{"compound": "rock-salt ZnO", "system": "+1% uniaxial strain along [001], other dimensions held", "expt.": "unstrained ZnO (P63mc): band gap 3.2 eV (300 K)", "method": "DFT-r2SCAN", "calculated smallest direct gap [eV]": 2.885}